Calculated properties

intermetallic TaRu5 [Cmmm]; PBEsol+DMFT; electronic heat capacity coefficient γ 16.764 mJ/(mol K²)
zirconium cobalt antimonide Zr2CoSb [P21/m]; PBEsol+DMFT; electronic heat capacity coefficient γ 7.736 mJ/(mol K²)
corundum vanadium sesquioxide (V2O3) [R-3c], +2% biaxial strain in the (11-20) plane; PBEsol+DMFT; electronic heat capacity coefficient γ 51.60 mJ/(mol K²)
TaFeSi [Pnma], (100) surface, 9.2 Å film; PBEsol+DMFT (remark: doubtful: the result may owe much to the strain of another method's geometry); electronic heat capacity coefficient γ 12.438 mJ/(mol K²)
intermetallic ScTiAu2 [Pmm2], 3 + 3 superlattice; PBEsol+DMFT; electronic heat capacity coefficient γ 13.068 mJ/(mol K²)
GaCoFeCrC [Pmmm]; PBEsol+DMFT; electronic heat capacity coefficient γ 53.40 mJ/(mol K²)
B19 IrMo; PBEsol+DMFT; electronic heat capacity coefficient γ 3.442 mJ/(mol K²)
YHfNi2 [P4/mmm], on the lattice of YHfIr2; PBEsol+DMFT; electronic heat capacity coefficient γ 7.844 mJ/(mol K²)
V4W3 [C2/m]; PBEsol+DMFT; electronic heat capacity coefficient γ 19.110 mJ/(mol K²)
intermetallic Hf2PdIn [P4/mmm]; PBEsol+DMFT; electronic heat capacity coefficient γ 6.672 mJ/(mol K²)
gold palladium tin antimonide Au2Pd2SnSb [I4mm]; PBEsol+DMFT; electronic heat capacity coefficient γ 6.228 mJ/(mol K²)
intermetallic Co4NiCu3 [R-3m]; PBEsol+DMFT; electronic heat capacity coefficient γ 154.56 mJ/(mol K²)
intermetallic CoCu [R-3m]; PBEsol+DMFT; electronic heat capacity coefficient γ 18.454 mJ/(mol K²)
intermetallic Co2Cu3Au3 [P2/m]; PBEsol+DMFT; electronic heat capacity coefficient γ 146.88 mJ/(mol K²)
HfZrV2S8 [C2/m], sheet, 1 layer; PBEsol+DMFT; electronic heat capacity coefficient γ 54.17 mJ/(mol K²)
(11-20)-oriented intermetallic Ni5Cu surface [P-6m2], 3.7 Å film; PBEsol+DMFT; electronic heat capacity coefficient γ 166.80 mJ/(mol K²)